DFT results

1. P-421m AgYTe2(100) on Fm-3m RbBr(100), fit 2: r2SCAN+rVV10 work of separation 0.138 J/m², shortest distance across 3.81 Å, interface dipole 0.168 eV
2. Rb₂PdI₂Cl₂ [Pmm2]: r2SCAN+rVV10 field gradient Vzz (I) 63.1 ×10²¹ V/m², field gradient's asymmetry (I) 0.07, quadrupole coupling size (I) 1049 MHz, highest NQR line (I) 314 MHz, field gradient Vzz (Cl) 14.5 ×10²¹ V/m², field gradient's asymmetry (Cl) 0.20
3. Ga₄Sb₃As [P4̄3m]: HSE06 with spin-orbit coupling theoretical band gap 0.25 eV; vs lab value: GaAs0.25Sb0.75 (alloy, F-43m): band gap 0.68 eV (polycrystal, 300 K, optical)
4. V5Ni7 [C2/m]: DFT (r2SCAN) formation energy -0.18 eV per atom
5. PbHfO₃ [Pbam], 300 K: DFT (r2SCAN) lattice thermal conductivity within one 100 nm grain (a) 1.0 W/(m K), lattice thermal conductivity within one 100 nm grain (b) 1.2 W/(m K), lattice thermal conductivity within one 100 nm grain (c) 1.2 W/(m K)
6. Ba2Eu2ZnPtO8 [Pnma]: r2SCAN shifted to the HSE06 gap onset of direct absorption at 1 per μm 2.81 eV, theoretical onset above band gap 0.02 eV, onset of direct absorption at 10 per μm 2.86 eV, direct absorption at 589 nm 0.00 per μm, efficiency of an ideal solar cell 0.5 μm thick by direct absorption 6.9 %
7. Ti₂Al₆Si [C2/m]: DFT (r2SCAN) (remark: metallic, and in good metals electrons carry most of the heat) bulk over shear modulus 1.60, longitudinal sound speed 7.71 km/s, transverse sound speed 4.51 km/s, mean sound speed 5.00 km/s, Debye temperature 596 K, minimum lattice thermal conductivity 1.5 W/(m K)
8. HgCd₃STe₃ [R3m]: rev-vdW-DF2 lowest optical phonon at the zone centre (negative if imaginary) 13.02 cm⁻¹
9. GaPSe₂S₂ [C2]: r2SCAN+rVV10 electron effective mass 0.72 electron masses
10. Eu₂H₃I [P3̄m1]: hybrid DFT (HSE06) volume 19.1 Å³ per atom
11. Mn2FeSn3 [Cmmm]: DFT (r2SCAN) energy above hull 22 meV/atom, cohesive energy 3.50 eV/atom, density 7.44 g/cm³, formation energy with spin-orbit coupling -0.011 eV/atom
12. TaVSn₂ [Imm2]: r2SCAN+D3(BJ) density of states within about 0.4 eV of the Fermi level 0.610 states/eV per atom, energy of mixing from VSn and TaSn in the P6/mmm structure 22.77 meV/atom
13. CaCeAc2P4 [P2/m]: r2SCAN+rVV10 energy above hull 55 meV/atom, cohesive energy 5.13 eV/atom, density 5.68 g/cm³, formation energy with spin-orbit coupling -1.578 eV/atom
14. Rb2BaPuO5 [Immm]: DFT (r2SCAN) nearest neighbours (Pu–O) 2.02 Å, nearest neighbours (Rb–O) 2.83 Å, nearest neighbours (Ba–O) 2.99 Å
15. SrAuAl₂ [Cmcm]: DFT (r2SCAN) shear modulus 37.6 GPa, Young's modulus 92.4 GPa, Poisson ratio 0.23, density 6.11 g/cm³, hydrostatic bulk modulus 53.2 GPa, universal anisotropy index 0.62
16. fcc Pt(100) deposited on rhombohedral CaCN₂(011̄2): r2SCAN+rVV10 (remark: this method failed a lab check: work of separation) work of separation 1.32 J/m²
17. TlPuV2O8 [C2/m]: r2SCAN shifted to the HSE06 gap refractive index at 589 nm (at 19° from a) 2.10, refractive index at 589 nm (along b) 2.11, refractive index at 589 nm (at 17° from c) 2.16
18. KOH [P21/c]: HSEsol theoretical band gap 5.62 eV
19. VS (213̄0) [P6₃/mmc], terminated by S over 2 V, S and S, from the bulk band edges: DFT (r2SCAN) surface ionization energy 4.76 eV
20. BaSrV₄N₈ [P3̄1m]: DFT (r2SCAN) highest phonon frequency 1035 cm-1, highest longitudinal phonon frequency at gamma 1035 cm-1, mean phonon frequency 399 cm-1, Debye temperature of the mean phonon frequency 765 K, widest phonon gap 91 cm-1, zero point energy 74.2 meV/atom
21. C₂H₈Cl₃CuN [C2/c]: hybrid DFT (HSE06) sizes of the largest moments within atomic spheres (Cu) 0.66 μB, sizes of the largest moments within atomic spheres (Cl) 0.13 μB
22. RbH2PO3 [P21/c], F on O's site, site 4e at 0.45 0.51 0.85: r2SCAN with HSE06 band edges (remark: further charges may be stable) emission width at 300 K (hole capture at charge -1) 1.03 eV
23. CaGeSi [R3̄m]: DFT (r2SCAN) (remark: metallic, and in good metals electrons carry most of the heat) bulk over shear modulus 1.57, longitudinal sound speed 5.76 km/s, transverse sound speed 3.38 km/s, mean sound speed 3.74 km/s, Debye temperature 395 K, minimum lattice thermal conductivity 0.87 W/(m K)
24. half-Heusler YNiBi: r2SCAN + SOC (remark: The undoped crystal's own electrons and holes change the coefficient by 10 μV/K or more up to 10¹⁸ per cm³ at 300 K, up to 10¹⁹ at 600 K and up to 10²⁰ at 900 K, and the second set's often at heavier doping and lower temperature too. Those values, of which some even have their sign reversed, hang on the gap, and on giving electrons and holes the same relaxation time. HSE06 gives these bands a gap of 0.17 eV) undoped Seebeck coefficient (300 K) 85 μV/K, undoped Seebeck coefficient (600 K) 13 μV/K, undoped Seebeck coefficient (900 K) -12 μV/K